Calculated properties

the study of adsorption in the RPA (on RPBE's orbitals and structures) predicts that a RuMgSi(001) slab [P4/nmm] (sites: 2) has a ΔE<sub>RPA</sub>(top − best non-top site) for CO of -0.14 eV.